Simulation summary

cubic MgPo (magnesium polonide) in No. 216 by DFT (r2SCAN) → cell volume (8 atoms) 295.0 Å³
orthorhombic RbH2SI in No. 51 by r2SCAN+D3(BJ)-ATM → cell volume V 320.5 Å³, number of atoms in the cell 10
monoclinic Ge2SiAs3 in No. 12 by r2SCAN+rVV10 → conventional cell volume (Z = 4) 561.8 Å³
monoclinic In4PAs3 in No. 6 by PBE+D3(BJ) → unit cell volume 226.5 Å³, number of formula units Z 1
orthorhombic TaVN2 in No. 31 by rMS-RPBEl → cell volume (8 atoms) 95.66 Å³
orthorhombic Ag2InAs in No. 25 by r2SCAN+rVV10 → volume of the unit cell 457.4 Å³, number of atoms in the cell 20
trigonal CoCu2AgAu7O2 in No. 156 by r2SCAN+rVV10 → cell volume V 188.8 Å³, number of atoms in the cell 13
cubic ordered In0.75Ga0.25P in No. 215 by DFT-PBEsol → cell volume (8 atoms) 191.9 Å³
monoclinic Ca3CoNi7Cu in No. 8 by DFT (r2SCAN) → cell volume V (Z = 2) 348.2 Å³, volume per atom 14.51 Å³
BaCuTeO6 in P312 by MACE-MPA-0 (machine-learned potential) → conventional cell volume (9 atoms) 138.0 Å³
LaAuAl3 in I4mm by DFT-PBEsol → unit cell volume (10 atoms) 204.4 Å³
Li3BS3 in Pnma by DFT (r2SCAN) → unit cell volume 505.4 Å³, number of atoms in the cell 28, volume per atom 18.05 Å³
tetragonal TiGeAs in No. 107 by optB88-vdW → unit cell volume 101.8 Å³, number of formula units Z 2, volume per atom 16.97 Å³
orthorhombic Hg2Cd2S3Se in No. 25 by MACE-MPA-0 (machine-learned potential) → volume of the conventional unit cell 221.2 Å³, number of formula units Z 1
Li4Sr3Si2N6 in C2/m by DFT (r2SCAN) → volume of the conventional unit cell 365.4 Å³, number of formula units Z 2, volume per atom 12.18 Å³
monoclinic La6Pt5Au in No. 12 by DFT (r2SCAN) → cell volume V 661.2 Å³, number of formula units Z 2
orthorhombic CrMn3Al2B4 in No. 25 by DFT-PBEsol → cell volume V 89.40 Å³, number of atoms in the cell 10
monoclinic Rb2Fe2Nb4O13 in No. 12 by PBE+U → conventional cell volume (Z = 2) 632.9 Å³, volume per atom 15.07 Å³
monoclinic Ti6Zn4AlCd in No. 12 by optPBE-vdW (remark: doubtful) → volume of the conventional unit cell 390.8 Å³, number of atoms in the cell 24, volume per atom 16.28 Å³
cubic TaWMo2 in No. 216 by DFT-PBE → conventional cell volume (Z = 4) 263.2 Å³
monoclinic ordered LiGaS1.5Se0.5 in No. 5 by DFT (r2SCAN) → unit-cell volume 332.3 Å³, number of atoms in the cell 16, volume per atom 20.77 Å³
monoclinic HfCoNi2Si4 in No. 6 by DFT-PBE → unit cell volume (8 atoms) 106.6 Å³
La4Se3S5 in P1 by PET-OMAD-S (machine-learned potential) → volume of the unit cell (12 atoms) 286.1 Å³
Pb2SnS3 in Imm2 by r2SCAN+rVV10 → unit cell volume (Z = 2) 307.3 Å³
monoclinic CsKLaBiSe4 in No. 10 by LAK → volume of the unit cell (Z = 1) 280.5 Å³, volume per atom 35.07 Å³
trigonal Ti2WPt3 in No. 156 by EAM (force field) → unit cell volume (Z = 1) 97.09 Å³
monoclinic Rb2MoSCl4 in No. 12 by r2SCAN+U+rVV10 → unit cell volume (Z = 4) 880.6 Å³
hexagonal ordered Sc2Ge0.5Si0.5C in No. 187 by DFT (r2SCAN) → unit cell volume 132.2 Å³, number of atoms in the cell 8
orthorhombic KCr3F10 in No. 43 by PBE+U → volume of the conventional unit cell 1635 Å³, number of atoms in the cell 112
AgPt2CoAl4 in Cmmm by SG4 → unit cell volume (Z = 2) 222.6 Å³
Hf3ZrS8 in C2/m by HSE06+D3 → unit-cell volume 560.0 Å³, number of atoms in the cell 24, volume per atom 23.33 Å³
cubic Ca2WInO6 in No. 225 by PET-OMat-S (machine-learned potential) → cell volume V 546.0 Å³, number of atoms in the cell 40